Simulation summary

compound, space group, system, method, remark, result
NaAmS2, R-3m, -, r²SCAN, -, width of the hyperbolic frequency range 0.07 eV; avg. Im ε_inter for λ from 800 to 2500 nm 2.5
LiTa3O8, C2/c, "N on O's site, site 8f at 0.12 0.32 0.08, in the growth that favours it most", r2SCAN with HSE06 band edges, -, E_form at the VBM (q = +3) -3.20 eV; E_form at the VBM (q = +2) -1.79 eV; E_form at the VBM (q = 0) 2.65 eV; E_form at the VBM (q = -1) 4.71 eV
Y3BiO6, R-3, -, r²SCAN, -, self-trapping energy EST for electrons 1.02 eV; self-trapped electron level depth 2.41 eV; self-trapping energy of a metal- or metalloid-centered electron polaron 1.02 eV
BaScO(AsO4), C2/c, -, r2SCAN shifted to the HSE06 gap, -, principal refractive index at 589 nm (axis close to the bc-plane normal) 1.78; refractive index along the b axis at 589 nm 1.84; n at 589 nm along the indicatrix axis 6° from the crystallographic c axis 1.92
Na2Ba2B10O17(OH)2, C2, holes, HSE06 + SOC, "The holes are so heavy that they may hop rather than move in bands, which the calculation assumes", Seebeck coefficient α for a doping density of 1e+18/cm³ at 300 K 735 μV K⁻¹; Seebeck coefficient α for a doping density of 1e+19/cm³ at 300 K 537 μV K⁻¹; Seebeck coefficient α for a doping density of 1e+20/cm³ at 300 K 338 μV K⁻¹; Seebeck coefficient α for a doping density of 1e+21/cm³ at 300 K 136 μV K⁻¹
R-3m Bi2Se3(0001) on Fm-3m KH(110), -, -, r2SCAN+rVV10 with HSE06 band edges, -, VBO (film − the substrate) -0.19 eV
K2S5 (dipotassium pentasulfide), P212121, electrons, HSE06 + SOC, -, (PF/τ)_max (300 K) 7.7 ×10¹⁰ W/(m K² s); (PF/τ)_max (600 K) 15 ×10¹⁰ W/(m K² s); (PF/τ)_max (900 K) 19 ×10¹⁰ W/(m K² s)
CuTaS3, P21/m, -, r2SCAN+rVV10 shifted to the HSE06 gap, -, calculated blueshift of the absorption onset from the bandgap 0.15 eV; optical absorption edge at 10 μm⁻¹ (direct transitions only) 1.35 eV; 589 nm absorption coefficient due to k-conserving transitions 17 per μm; photovoltaic efficiency limit of a 0.5 μm film from direct optical transitions 24.4 %